- rhombohedral CoNi₃O₄ in R-3m, No. 166: a learned potential, Reuss's bound at 300 K, on a structure that the potential relaxed and DFT didn't Reuss-averaged bulk modulus BR at 300 K (ML potential) 200 GPa
- cubic Re₂TaPa in Fm-3m, No. 225: PET-OMat, Reuss's bound at 300 K (on a structure that the potential relaxed and DFT didn't) Reuss-averaged bulk modulus BR at 300 K (ML potential) 199 GPa
- cubic Cu₃La₃Sb₄ in I-43d, No. 220: a learned potential, Reuss's bound at 300 K, on a structure that the potential relaxed and DFT didn't Reuss-averaged bulk modulus BR at 300 K (ML potential) 77.2 GPa
- cubic La₄Ge₃ in I-43d, No. 220: a learned potential, Reuss's bound at 300 K, on a structure that the potential relaxed and DFT didn't Reuss-averaged bulk modulus BR at 300 K (ML potential) 56.8 GPa
- tetragonal NbZrSi in I4/mmm, No. 139: PET-OMAD, Reuss's bound at 300 K (on a structure that the potential relaxed and DFT didn't) Reuss-averaged bulk modulus BR at 300 K (ML potential) 135 GPa
- alpha-RuP₄ in P2₁/c, No. 14: PET-OMAD, Reuss's bound at 300 K (on a structure that the potential relaxed and DFT didn't) Reuss-averaged bulk modulus BR at 300 K (ML potential) 145 GPa
- monoclinic Sn₂MgF₆ in C2/c, No. 15: a learned potential, Reuss's bound at 300 K, on a structure that the potential relaxed and DFT didn't Reuss-averaged bulk modulus BR at 300 K (ML potential) 10.5 GPa
- Cs4FeS2I2 in Immm: a learned potential, Reuss's bound at 300 K, on a structure that the potential relaxed and DFT didn't Reuss-averaged bulk modulus BR at 300 K (ML potential) 10.1 GPa
- orthorhombic Fe₂MoB in Cmcm, No. 63: a learned potential, Reuss's bound at 300 K, on a structure that the potential relaxed and DFT didn't Reuss-averaged bulk modulus BR at 300 K (ML potential) 225.7 GPa